compound, space group, method, remark, total spin moment [μB per formula unit]
Fe13Zr2O20, I-4, r2SCAN meta-GGA, -, 28.0
Heusler MnNi2Sb, -, DFT (PBEsol), -, 3.86
Cu3Fe7Ni2Pd2, P4mm, HSE06 hybrid DFT, another spin order may be lower, 23.72
Cs4LiMgFe2(CN)12, R-3m, r2SCAN meta-GGA, the magnetic order is undecided, 1.00
Nb6Co8Be8Al7, Fm-3m, DFT (PBEsol), -, 0.00
Hg2AlPSe2, Cmc2_1, HSE06 hybrid DFT, -, 0.00
CeAgPb, P6_3mc, SCAN+rVV10, other calculations of this phase find no net moment, 1.07
BaSm2CoO5, Imm2, HSE06 hybrid DFT, 4f moments left out, 0.00
Re2SeTe3, P3m1, rSCAN, another spin order may be lower, 1.81
rubidium selenide, Pnma, r2SCAN+rVV10, -, 0.00
Zr2SiAsSe2, P-4m2, r2SCAN meta-GGA, -, 0.00
HfFeCoIn, F-43m, r2SCAN meta-GGA, -, 0.00